| formula | symmetry | theory | remark | net magnetic moment [μB/formula unit] |
|---|---|---|---|---|
| CrS2 | Fd-3m | GGA-PBEsol | - | 2.01 |
| Co<sub>2</sub>Cu<sub>3</sub>Pt | Amm2 | LDA | another spin order may be lower | 3.46 |